Crystal; Symmetry; Functional; Result
Fe2Rh4Ir3; C2/m; DFT (r2SCAN); states at the Fermi level 0.81 per eV per atom
Na2SrSe2; P-3m1; mTASK; calculated smallest direct gap 5.779 eV